Calculated properties

- Lu2MoO6 [C2/c, monoclinic], p-type transport: HSE06 + SOC Seebeck coefficient at 600 K (doping 1e+18 per cm³) 685 μV/K, Seebeck coefficient at 600 K (doping 1e+19 per cm³) 486 μV/K, Seebeck coefficient at 600 K (doping 1e+20 per cm³) 286 μV/K, Seebeck coefficient at 600 K (doping 1e+21 per cm³) 74 μV/K
- Ba3SrCa2Te6 [C2/m, monoclinic], CB electrons: r²SCAN + SOC Seebeck coefficient at 600 K (doping 1e+18 per cm³) -578 μV/K, Seebeck coefficient at 600 K (doping 1e+19 per cm³) -380 μV/K, Seebeck coefficient at 600 K (doping 1e+20 per cm³) -192 μV/K, Seebeck coefficient at 600 K (doping 1e+21 per cm³) -57 μV/K
- Pt2NiGe [Fmmm, orthorhombic], CB electrons: r²SCAN + SOC (remark: The undoped crystal's own electrons and holes change the coefficient by 10 μV/K or more up to 10²¹ per cm³ at 300 K, up to 10²¹ at 600 K and up to 10²¹ at 900 K, and the second set's often at heavier doping and lower temperature too. Those values, of which some even have their sign reversed, hang on the overlap, and on giving electrons and holes the same relaxation time. HSE06 gives these bands no gap) Seebeck coefficient at 600 K (doping 1e+18 per cm³) 19 μV/K, Seebeck coefficient at 600 K (doping 1e+19 per cm³) 19 μV/K, Seebeck coefficient at 600 K (doping 1e+20 per cm³) 15 μV/K, Seebeck coefficient at 600 K (doping 1e+21 per cm³) -29 μV/K
- CdCN3H6I3 [Cc, monoclinic], p-type transport: r²SCAN + SOC Seebeck coefficient at 600 K (doping 1e+18 per cm³) 694 μV/K, Seebeck coefficient at 600 K (doping 1e+19 per cm³) 496 μV/K, Seebeck coefficient at 600 K (doping 1e+20 per cm³) 300 μV/K, Seebeck coefficient at 600 K (doping 1e+21 per cm³) 108 μV/K
- Sr3AlSb3 [Cmce, orthorhombic], CB electrons: HSE06 + SOC Seebeck coefficient at 600 K (doping 1e+18 per cm³) -497 μV/K, Seebeck coefficient at 600 K (doping 1e+19 per cm³) -304 μV/K, Seebeck coefficient at 600 K (doping 1e+20 per cm³) -148 μV/K, Seebeck coefficient at 600 K (doping 1e+21 per cm³) -57 μV/K
- TiFe [Pm-3m, cubic], CB electrons: r²SCAN + SOC (remark: The undoped crystal's own electrons and holes change the coefficient by 10 μV/K or more up to 10²¹ per cm³ at 300 K, up to 10²¹ at 600 K and up to 10²¹ at 900 K, and the second set's often at heavier doping and lower temperature too. Those values, of which some even have their sign reversed, hang on the overlap, and on giving electrons and holes the same relaxation time. HSE06 gives these bands no gap) Seebeck coefficient at 600 K (doping 1e+18 per cm³) 8 μV/K, Seebeck coefficient at 600 K (doping 1e+19 per cm³) 8 μV/K, Seebeck coefficient at 600 K (doping 1e+20 per cm³) 8 μV/K, Seebeck coefficient at 600 K (doping 1e+21 per cm³) 7 μV/K
- Ca3Ga4O9 [Cmm2, orthorhombic], p-type transport: r²SCAN + SOC (remark: The holes are so heavy that they may hop rather than move in bands, which the calculation assumes) Seebeck coefficient at 600 K (doping 1e+18 per cm³) 732 μV/K, Seebeck coefficient at 600 K (doping 1e+19 per cm³) 534 μV/K, Seebeck coefficient at 600 K (doping 1e+20 per cm³) 336 μV/K, Seebeck coefficient at 600 K (doping 1e+21 per cm³) 144 μV/K
- BaSr3Ti4O12 [I4mm, tetragonal], CB electrons: HSE06 + SOC Seebeck coefficient at 600 K (doping 1e+18 per cm³) -616 μV/K, Seebeck coefficient at 600 K (doping 1e+19 per cm³) -419 μV/K, Seebeck coefficient at 600 K (doping 1e+20 per cm³) -233 μV/K, Seebeck coefficient at 600 K (doping 1e+21 per cm³) -110 μV/K
- SrCd2As2 [P-3m1, trigonal], CB electrons: HSE06 + SOC Seebeck coefficient at 600 K (doping 1e+18 per cm³) -311 μV/K, Seebeck coefficient at 600 K (doping 1e+19 per cm³) -164 μV/K, Seebeck coefficient at 600 K (doping 1e+20 per cm³) -84 μV/K
- MgZr(SO4)3 [R3c, rhombohedral], CB electrons: r²SCAN + SOC (remark: The electrons are so heavy that they may hop rather than move in bands, which the calculation assumes) Seebeck coefficient at 600 K (doping 1e+18 per cm³) -756 μV/K, Seebeck coefficient at 600 K (doping 1e+19 per cm³) -558 μV/K, Seebeck coefficient at 600 K (doping 1e+20 per cm³) -359 μV/K, Seebeck coefficient at 600 K (doping 1e+21 per cm³) -156 μV/K
- SrAl2Se4 [Cccm, orthorhombic], p-type transport: r²SCAN + SOC Seebeck coefficient at 600 K (doping 1e+18 per cm³) 702 μV/K, Seebeck coefficient at 600 K (doping 1e+19 per cm³) 504 μV/K, Seebeck coefficient at 600 K (doping 1e+20 per cm³) 307 μV/K, Seebeck coefficient at 600 K (doping 1e+21 per cm³) 121 μV/K
- NaBrO3 [P213, cubic], CB electrons: r²SCAN + SOC Seebeck coefficient at 600 K (doping 1e+18 per cm³) -812 μV/K, Seebeck coefficient at 600 K (doping 1e+19 per cm³) -614 μV/K, Seebeck coefficient at 600 K (doping 1e+20 per cm³) -416 μV/K, Seebeck coefficient at 600 K (doping 1e+21 per cm³) -217 μV/K
- CsCu2Cl3 [Cmcm, orthorhombic], p-type transport: r²SCAN + SOC (remark: The holes are so heavy that they may hop rather than move in bands, which the calculation assumes) Seebeck coefficient at 600 K (doping 1e+18 per cm³) 843 μV/K, Seebeck coefficient at 600 K (doping 1e+19 per cm³) 644 μV/K, Seebeck coefficient at 600 K (doping 1e+20 per cm³) 447 μV/K, Seebeck coefficient at 600 K (doping 1e+21 per cm³) 253 μV/K
- double perovskite Ba2ScNbO6, CB electrons: HSE06 + SOC Seebeck coefficient at 600 K (doping 1e+18 per cm³) -714 μV/K, Seebeck coefficient at 600 K (doping 1e+19 per cm³) -515 μV/K, Seebeck coefficient at 600 K (doping 1e+20 per cm³) -320 μV/K, Seebeck coefficient at 600 K (doping 1e+21 per cm³) -138 μV/K
- N-melilite (Y2Si3O3N4), p-type transport: r²SCAN + SOC Seebeck coefficient at 600 K (doping 1e+18 per cm³) 668 μV/K, Seebeck coefficient at 600 K (doping 1e+19 per cm³) 470 μV/K, Seebeck coefficient at 600 K (doping 1e+20 per cm³) 276 μV/K, Seebeck coefficient at 600 K (doping 1e+21 per cm³) 107 μV/K
- Cu3AsS4 [Pmn21, orthorhombic], p-type transport: r²SCAN + SOC (remark: The undoped crystal's own electrons and holes change the coefficient by 10 μV/K or more up to 10¹⁸ per cm³ at 300 K, up to 10²⁰ at 600 K and up to 10²⁰ at 900 K, and the second set's often at heavier doping and lower temperature too. Those values, of which some even have their sign reversed, hang on the gap, and on giving electrons and holes the same relaxation time. r2SCAN usually makes a gap too narrow. HSE06 gives these bands a gap of 0.94 eV) Seebeck coefficient at 600 K (doping 1e+18 per cm³) -84 μV/K, Seebeck coefficient at 600 K (doping 1e+19 per cm³) 53 μV/K, Seebeck coefficient at 600 K (doping 1e+20 per cm³) 254 μV/K, Seebeck coefficient at 600 K (doping 1e+21 per cm³) 114 μV/K
- Li2O2 [Immm, orthorhombic], CB electrons: r²SCAN + SOC Seebeck coefficient at 600 K (doping 1e+18 per cm³) -704 μV/K, Seebeck coefficient at 600 K (doping 1e+19 per cm³) -506 μV/K, Seebeck coefficient at 600 K (doping 1e+20 per cm³) -311 μV/K, Seebeck coefficient at 600 K (doping 1e+21 per cm³) -134 μV/K
- sulphotsumoite (Bi3Te2S), CB electrons: r²SCAN + SOC (remark: The undoped crystal's own electrons and holes change the coefficient by 10 μV/K or more up to 10²⁰ per cm³ at 300 K, up to 10²⁰ at 600 K and up to 10²¹ at 900 K, and the second set's often at heavier doping and lower temperature too. Those values, of which some even have their sign reversed, hang on the gap, and on giving electrons and holes the same relaxation time. r2SCAN usually makes a gap too narrow. HSE06 gives these bands a gap of 0.04 eV) Seebeck coefficient at 600 K (doping 1e+18 per cm³) 25 μV/K, Seebeck coefficient at 600 K (doping 1e+20 per cm³) -45 μV/K, Seebeck coefficient at 600 K (doping 1e+21 per cm³) -56 μV/K
- Si2(CN2)N2 [Aea2, orthorhombic], p-type transport: r²SCAN + SOC Seebeck coefficient at 600 K (doping 1e+18 per cm³) 816 μV/K, Seebeck coefficient at 600 K (doping 1e+19 per cm³) 618 μV/K, Seebeck coefficient at 600 K (doping 1e+20 per cm³) 420 μV/K, Seebeck coefficient at 600 K (doping 1e+21 per cm³) 229 μV/K
- α-B6O, CB electrons: r²SCAN + SOC Seebeck coefficient at 600 K (doping 1e+18 per cm³) -441 μV/K, Seebeck coefficient at 600 K (doping 1e+19 per cm³) -248 μV/K, Seebeck coefficient at 600 K (doping 1e+20 per cm³) -89 μV/K
- ZnSbF7 [Imma, orthorhombic], CB electrons: r²SCAN + SOC Seebeck coefficient at 600 K (doping 1e+18 per cm³) -544 μV/K, Seebeck coefficient at 600 K (doping 1e+19 per cm³) -347 μV/K, Seebeck coefficient at 600 K (doping 1e+20 per cm³) -164 μV/K, Seebeck coefficient at 600 K (doping 1e+21 per cm³) -47 μV/K
- MgB12C2 [Imma], electrons: HSE06 + SOC Seebeck coefficient at 600 K (doping 1e+18 per cm³) -637 μV/K, Seebeck coefficient at 600 K (doping 1e+19 per cm³) -440 μV/K, Seebeck coefficient at 600 K (doping 1e+20 per cm³) -251 μV/K, Seebeck coefficient at 600 K (doping 1e+21 per cm³) -88 μV/K
- LaTeF [P63/mmc, hexagonal], CB electrons: r²SCAN + SOC Seebeck coefficient at 600 K (doping 1e+18 per cm³) -453 μV/K, Seebeck coefficient at 600 K (doping 1e+19 per cm³) -261 μV/K, Seebeck coefficient at 600 K (doping 1e+20 per cm³) -104 μV/K
- Rb2Si2O5 [C2/c, monoclinic], p-type transport: HSE06 + SOC (remark: The holes are so heavy that they may hop rather than move in bands, which the calculation assumes) Seebeck coefficient at 600 K (doping 1e+18 per cm³) 762 μV/K, Seebeck coefficient at 600 K (doping 1e+19 per cm³) 563 μV/K, Seebeck coefficient at 600 K (doping 1e+20 per cm³) 365 μV/K, Seebeck coefficient at 600 K (doping 1e+21 per cm³) 165 μV/K